First-principles data

1. Ba3SrTa2O9 (P-3m1): HSE06 unit cell volume (Z = 1) 233.4 Å³, volume per atom 15.56 Å³
2. CoPdPt2N (P4/mmm): r2SCAN cell volume V 65.86 Å³, number of atoms in the cell 5, volume per atom 13.17 Å³